DFT results

Within r²SCAN+rVV10, a (110) slab of Sr2F5 (#72) is found to have a γ_surf of 0.70 J/m².
Within r²SCAN+rVV10, Rb2Sb4S7 (#14) is found to have a sulfur 3p band centre (filled states only, valence band top at zero) of -2.20 eV.
La5Y3O12 (I212121) was studied in DFT (r2SCAN), where its shear modulus G equals 48.1 GPa, its Young's modulus equals 128 GPa, its Poisson's ratio equals 0.33, its ρ_calc equals 5.61 g/cm^3, its bulk modulus −V(∂P/∂V) equals 126 GPa and its elastic anisotropy (universal index) equals 0.10.
Within hybrid DFT (HSE06), Sr8Mg3FeMo4O24 (#12) is found to have a largest absolute integrated magnetization in any Fe atomic sphere of 3.54 Bohr magnetons.